Formula & Space group & Theory & Result \\
\hline
lead magnesium chloride PbMg$_{2}$Cl$_{6}$ & P$\bar{3}$1m & MACE-MPA-0 (machine-learned potential) & unit cell volume 235.4 Å³; number of formula units Z 1; volume per atom 26.15 Å³ \\
magnesium antimonide MgSb$_{2}$ & I4$_{1}$22 & r²SCAN+rVV10 & unit cell volume (Z = 4) 368.8 Å³ \\